Calculated properties

- AlTi₂ in Cmcm: r²SCAN net moment per formula unit 0.00 μB
- PbCdF4 in R-3m: r²SCAN net moment per formula unit 0.00 μB
- K4NiP2 in R-3m: r2SCAN+rVV10 net moment per formula unit 0.00 μB
- Bi2MgTe4 in R-3m: rev-vdW-DF2 net moment per formula unit 0.00 μB
- CrPSe₃ in C2/m: HSE net moment per formula unit 2.87 μB
- AlGaTe₅ in I4̄: r2SCAN+rVV10 net moment per formula unit 0.00 μB
- LaPd in Cmcm: r²SCAN net moment per formula unit 0.00 μB
- VIBr in Pca2₁: r²SCAN net moment per formula unit 3.0 μB
- AlMn₃V₂ in P4/mmm: v2-sregTM (remark: doubtful) net moment per formula unit 3.08 μB
- Cr₂LaGe₂C in P4/mmm: mBEEF (remark: doubtful; another spin order may be lower) net moment per formula unit 3.09 μB
- VBa₂O₄ in P2₁/c: r2SCAN+U (remark: the magnetic order is undecided) net moment per formula unit 0.00 μB
- TiTa14V3C9 in P3: r²SCAN net moment per formula unit 0.00 μB
- Cs2Ba4I9 in P-1: r2SCAN+rVV10 (remark: the magnetic order is undecided) net moment per formula unit 1.00 μB
- SnAl₂O₅ in P2/m: r²SCAN net moment per formula unit 0.00 μB
- Co₂Si in P6̄2m: revTPSS net moment per formula unit 1.87 μB
- Ir₅TiSc₂B₂ in P4/mbm: r²SCAN net moment per formula unit 0.00 μB
- BaSi2S5 in Fd-3m: r²SCAN net moment per formula unit 0.00 μB
- Pt₁₄RhCr in P4/mmm: r²SCAN net moment per formula unit 0.45 μB
- AlLiSBr₂ in P3m1: r²SCAN net moment per formula unit 0.00 μB
- OsScSi₃ in Cmmm: revTPSS net moment per formula unit 0.00 μB
- HgTi(AsO4)2 in C2/m: r2SCAN+rVV10 net moment per formula unit 0.00 μB
- PbPr₆O₂₀P₄ in P1̄: HSE (remark: 4f moments left out) net moment per formula unit 0.00 μB
- RuCo₂PdGe₂ in P6̄m2: LAK (remark: another spin order may be lower) net moment per formula unit 3.95 μB
- Ir₃CoW₂ in R3̄m: MS-PBEl (remark: not the ground state) net moment per formula unit 1.86 μB